At the WC level, a sheet of SnMgSSe (remark: doubtful) shows an E_vac − E_CBM of 4.26 eV.